First-principles data

CaSn5Se6 [C2/m, No. 12] / r2SCAN with spin–orbit coupling (remark: The undoped crystal's own electrons and holes change the coefficient by 10 μV/K or more up to 10¹⁹ per cm³ at 600 K and up to 10¹⁹ at 900 K, and the second set's often at heavier doping and lower temperature too. Those values hang on the gap, and on giving electrons and holes the same relaxation time. r2SCAN usually makes a gap too narrow. HSE06 gives these bands a gap of 0.35 eV) / undoped conductivity over relaxation time (third, 300 K): 0.0064 ×10¹⁸ per Ω m s / undoped conductivity over relaxation time (third, 600 K): 0.24 ×10¹⁸ per Ω m s / undoped conductivity over relaxation time (third, 900 K): 1.2 ×10¹⁸ per Ω m s
NaW2O2Cl6 [Imm2, No. 44] / r2SCAN+U+rVV10 / plasma frequency: 2.07 eV / rms Fermi velocity: 6.90 ×10⁵ m/s / resistivity times mean free path: 79.8 ×10⁻¹⁶ Ω m² / lowest plasma frequency: 0.03 eV / highest plasma frequency: 3.59 eV / resistivity times mean free path along best axis: 26.6 ×10⁻¹⁶ Ω m²